Computed values

Formula; Space group; Method; Result
trigonal Al3AsSb2; P3m1, #156; MS0; "unit cell volume 164.9 Å³; number of formula units Z 1"
niobium tin carbide MAX phase; -; revPBE; "unit cell volume (Z = 2) 129.9 Å³; volume per atom 16.24 Å³"
Gd2RuCd; P4/mmm; r2SCAN meta-GGA; "cell volume (Z = 1) 93.72 Å³; volume per atom 23.43 Å³"
trigonal Li2ZnO2; P-3m1, #164; rigid-ion Morse (force field); "unit cell volume 42.65 Å³; number of atoms in the cell 5"
tetragonal GeBiGaS4; I-4m2, #119; DFT (PBE); "unit-cell volume 314.3 Å³; number of formula units Z 2; volume per atom 22.45 Å³"
Mn2PtNi5; Cmmm; PET-OMat-S (machine-learned potential); cell volume (16 atoms) 191.1 Å³
tetragonal Mn4Al4Si3Ge; I4mm, #107; PET-OMat-S (machine-learned potential); "cell volume 339.3 Å³; number of formula units Z 2"
beta-Sn3N4; P63/m; PET-OMAD-S (machine-learned potential); "cell volume 232.3 Å³; number of formula units Z 2"
tetragonal RhIr2Mg3; P4/mmm, #123; r2SCAN meta-GGA; conventional cell volume (Z = 1) 88.55 Å³
rhombohedral Sc2TeS; R-3m, #166; PET-OMat-S (machine-learned potential); "unit cell volume (hexagonal axes) 257.4 Å³; number of formula units Z 3; volume per atom 21.45 Å³"
rhombohedral SbSiTe3; R-3, #148; HSE06 hybrid DFT; "conventional cell volume (hexagonal axes) 1046 Å³; number of formula units Z 6"
cubic antiperovskite Ca3SiO; -; r2SCAN meta-GGA; "unit cell volume 103.6 Å³; number of atoms in the cell 5"
rhombohedral TiTaW2C4; R-3m, #166; DFT (PBEsol); "volume of the unit cell (hexagonal axes) 248.9 Å³; number of atoms in the cell 24; volume per atom 10.37 Å³"
tetragonal Mg2Rh3Ga; P4/mmm, #123; r2SCAN meta-GGA; "volume of the unit cell 85.68 Å³; number of atoms in the cell 6"
hexagonal ZnSi3; P-6m2, #187; DFT-LDA; "unit cell volume 56.76 Å³; number of atoms in the cell 4"
tetragonal Rh2CoSb; I4/mmm, #139; r2SCAN+rVV10; "unit cell volume 115.2 Å³; number of atoms in the cell 8"